Formula & Symmetry & Case & Theory & Remark & Result & observed \\
\hline
kotulskite (PdTe) & P6$_{3}$/mmc & - & r²SCAN, quasi-harmonic to first order, at constant pressure, with the electrons' part, if any & - & r2SCAN isobaric heat capacity at 300 K 51.2 J/(mol K) & heat capacity 12.261 cal/(mol K) (298 K) \\
Ti$_{2}$Co$_{6}$B & Fm$\bar{3}$m & - & PBEsol+DMFT & - & γ$_{el}$ 30.753 mJ/(mol K²) & - \\
CaMg$_{8}$Pd$_{4}$ & I4/mmm & - & r²SCAN & - & E_above_hull 29 meV/atom; crystal binding energy relative to isolated atoms 2.96 eV/atom; density of states at the Fermi energy 0.39 per eV per atom; unrenormalised electronic heat capacity coefficient 12.0 mJ/(mol K²); density 4.39 g/cm³ & - \\
Rh$_{2}$CuAl & Fm$\bar{3}$m & - & r²SCAN & - & E_above_hull 41 meV/atom; crystal binding energy relative to isolated atoms 5.16 eV/atom; density of states at the Fermi energy 0.81 per eV per atom; unrenormalised electronic heat capacity coefficient 7.64 mJ/(mol K²); density 9.49 g/cm³ & - \\
a-La$_{2}$O$_{3}$-Al$_{2}$O$_{3}$ (42 mol% Al$_{2}$O$_{3}$, balance La$_{2}$O$_{3}$) & - & - & r²SCAN+rVV10 & a learned potential made the glass & lattice vibrational entropy at 300 K 2.59 k_B per atom; zero-point energy 66.3 meV/atom & - \\
a-Sb$_{55}$Se$_{38}$Sn$_{7}$ & - & - & r²SCAN+rVV10 & a learned potential made the glass & lattice vibrational entropy at 300 K 5.62 k_B per atom; zero-point energy 19.8 meV/atom & - \\
CuMnO$_{2}$ & C2/m & - & harmonic phonons (r²SCAN+U, with PBEsol+U's Born charges) & - & high-to-low edge ratio of the lowest vibrational band gap in r2SCAN with a Hubbard U correction (1 if no gap exists) 1; r2SCAN+U ZPE 63.0 meV/atom; lattice vibrational entropy at 298 K from r²SCAN+U harmonic phonons 86.4 J/(mol K); harmonic isochoric heat capacity at 298 K from r2SCAN with a Hubbard U correction 77.6 J/(mol K) & - \\
NbAsS & Immm & -1.5% uniaxial strain parallel to [001] & PBEsol+DMFT & - & γ$_{el}$ 6.147 mJ/(mol K²) & - \\